DFT results

We ran r2SCAN meta-GGA on an interstitial O atom in NiAs-type nickel monosulfide and found that its volume that one added O atom takes up is 121.2 Å³ and its change of the cell's net moment with one O atom added is 0.00 μB.